Computed values

Q: What does r²SCAN give for Zr2MoPt in Fm-3m?
A: The density is 10.75 g/cm³, the mean distance to the nearest neighbour is 2.875 Å, the lattice constant a is 6.639 Å and the mean distance from the Pt site to its 8 nearest neighbours is 2.875 Å.

Q: What does GGA-PBEsol give for hexagonal FePdS2 in P-6m2?
A: The elastic constant C12 is 86.27 GPa, the elastic constant C13 is 68.04 GPa, the elastic constant C33 is 337.0 GPa, the elastic constant C44 is 31.36 GPa, the largest spin moment on one atom is 1.036 μB and the Poisson's ratio (Hill average) is 0.349.

Q: What does r²SCAN give for tetragonal SrPdPtGe2 in P4/nmm?
A: The states at Fermi level with spin-orbit coupling is 0.43 per eV per atom.

Q: What does RPA+ on r²SCAN's orbitals give for interstitial Co diffusion in zinc-blende boron nitride (charge state +1, unpaired electrons: 2) (remark: this method missed its lab check)?
A: The migration barrier (in all three dimensions) is 1.30 eV.

Q: What does r²SCAN+rVV10 give for iron(110) deposited on bixbyite-structured indium oxide (110) (remark: this method failed a lab check: a work of adhesion's change between two substrates)?
A: The work of separation is 2.30 J/m², the work of adhesion (at most twice the metal's surface energy) is 2.30 J/m² and the contact angle is 101 degrees.

Task: estimate the r²SCAN result for monoclinic Ag2Zn3 in C2/m.
Answer: elastic constant (C11) 141 GPa, elastic constant (C12) 96.5 GPa, elastic constant (C13) 76.8 GPa, elastic constant (C22) 115 GPa, elastic constant (C23) 102 GPa and elastic constant (C33) 131 GPa

Task: estimate the PET-MAD-S 1.6+D3(BJ) (machine-learned potential) result for elpasolite Cs2NaLuBr6 in Fm-3m.
Answer: lowest optical phonon at the zone centre (negative if imaginary) -35.00 cm⁻¹

Q: What does r²SCAN with spin–orbit coupling give for holes in BaGa4O7 in C2/c?
A: The Seebeck coefficient at 900 K (doping 1e+18 per cm³) is 732 μV/K, the Seebeck coefficient at 900 K (doping 1e+19 per cm³) is 534 μV/K, the Seebeck coefficient at 900 K (doping 1e+20 per cm³) is 334 μV/K and the Seebeck coefficient at 900 K (doping 1e+21 per cm³) is 124 μV/K.

Q: What does r²SCAN give for ScAu on AlN(0001)?
A: The interface energy is 1.46 J/m².

Task: estimate the r²SCAN+U result for monoclinic Ca2MnSbO6 in P21/m (temp. 300 K).
Answer: lattice thermal conductivity within one 100 nm grain (a) 3.2 W/(m K), lattice thermal conductivity within one 100 nm grain (b) 4.3 W/(m K) and lattice thermal conductivity within one 100 nm grain (c) 3.1 W/(m K)

Task: estimate the GGA-PBEsol result for the point defect Y_Am in a sheet of americium(III) oxybromide (AmOBr) (with 12.5% yttrium).
Answer: net spin moment of the cell 42 μB and largest spin moment on one atom 5.310 μB

Task: estimate the r²SCAN with spin–orbit coupling result for monoclinic KTlBa2F8 in P2/m.
Answer: r2SCAN gap with the coupling 3.37 eV